Calculated properties

DFT-r2SCAN predicts that La₃Mg₃PdPt₂ in P-62m has a cell volume V (Z = 1) of 213.4 Å³ and a volume per atom of 23.71 Å³. DFT-r2SCAN gives TaVPdAu in P4mm a cell volume V (Z = 1) of 64.32 Å³ and a volume per atom of 16.08 Å³. DFT-PBEsol gives Ta2OsSi in P42/n a cell volume V of 497.3 Å³, a number of atoms in the cell of 32 and a volume per atom of 15.54 Å³. RPBE gives CuZr in Pm-3m a cell volume V of 35.72 Å³ and a number of formula units Z of 1. MACE-MPA-0 (machine-learned potential) predicts that ScGaN2 in P4/mmm has a cell volume V of 43.27 Å³ and a number of atoms in the cell of 4. r2SCAN+rVV10 gives PdGeAs₂ in Pna2₁ a cell volume V of 603.5 Å³, a number of atoms in the cell of 32 and a volume per atom of 18.86 Å³. DFT (LDA) predicts that LaS in P6₃/mmc has a cell volume V of 98.57 Å³ and a number of atoms in the cell of 4. PBE+D3 gives HgZnSeTe in R3m a cell volume V (hexagonal axes) of 280.0 Å³ and a number of formula units Z of 3. DFT-r2SCAN predicts that ordered Hf₀.₅Ti₁.₅MoGe₂ in Amm2 has a cell volume V of 321.1 Å³ and a number of atoms in the cell of 20. PET-OMAD-S (machine-learned potential) predicts that CaSnO₃ in R-3 has a cell volume V (hexagonal axes) of 399.4 Å³ and a number of formula units Z of 6. rev-vdW-DF2 gives LuSBr in Pmmn a cell volume V (6 atoms) of 165.0 Å³ and a volume per atom of 27.50 Å³. DFT-PBE predicts that Te2As2S in C2/m has a cell volume V (20 atoms) of 582.1 Å³ and a volume per atom of 29.11 Å³. revTPSS predicts that L12 Fe3Ni in Pm-3m has a cell volume V of 44.36 Å³ and a number of atoms in the cell of 4. r2SCAN+rVV10 gives InAlI₄ in I4₁/a a cell volume V of 966.2 Å³ and a number of formula units Z of 4. DFT-r2SCAN gives WMo₂ in Fmmm a cell volume V (12 atoms) of 188.8 Å³. DFT-r2SCAN predicts that TaCoCuAl in F-43m has a cell volume V of 212.6 Å³ and a number of atoms in the cell of 16. DFT-PBE predicts that VNiSi in F-43m has a cell volume V of 165.4 Å³ and a number of formula units Z of 4. DFT-r2SCAN predicts that TmAgGe in P-62m has a cell volume V (9 atoms) of 178.8 Å³. DFT-r2SCAN gives Li2WO4 in Fd-3m a cell volume V of 602.0 Å³ and a number of atoms in the cell of 56. r2SCAN+U+rVV10 predicts that CuGa₂(SeO₃)₄ in P2₁/c has a cell volume V (76 atoms) of 1023 Å³ and a volume per atom of 13.46 Å³. DFT-PBEsol predicts that LaRu₂P₂ in I4/mmm has a cell volume V of 170.5 Å³ and a number of formula units Z of 2. DFT-PBEsol predicts that B2 TiOs in Pm-3m has a cell volume V (Z = 1) of 28.68 Å³. DFT-HSE06 predicts that Cd₂Zn₂S₃Se in Cmm2 has a cell volume V of 374.2 Å³ and a number of formula units Z of 2. DFT-PBEsol gives Na2TaNbO6 in R3 a cell volume V (hexagonal axes) of 356.8 Å³ and a number of formula units Z of 3.